Calculations on Fe7Al3 [C2/m] with DFT (r2SCAN) yield a log moment slope with log volume of 0.75 and a hydrostatic bulk modulus of 149 GPa.
With r2SCAN+rVV10 shifted to the HSE06 gap, we obtain for YAtBr2 [C2/m] a refractive index at long wavelengths of 2.00, an electronic permittivity of 3.98, a refractive index at 589 nm of 2.07, a birefringence at long wavelengths of 0.097, a birefringence at 589 nm of 0.121 and a Abbe number of 18.
With DFT (r2SCAN), we obtain for Zr5Mo [C2/m] an elastic constant (C46) of -8.5 GPa.
Calculations on Ca3La3(BO3)5 [P63mc] (at 600 K) with DFT (r2SCAN) yield a lattice thermal conductivity (a) of 1.2 W/(m K), a lattice thermal conductivity (b) of 1.2 W/(m K) and a lattice thermal conductivity (c) of 1.4 W/(m K).